AgCo(SeO4)2 [C2/m] / r2SCAN+U / largest spin moment within a sphere 2.62 μB
CuSF [P-1] / r2SCAN meta-GGA / largest spin moment within a sphere 0.46 μB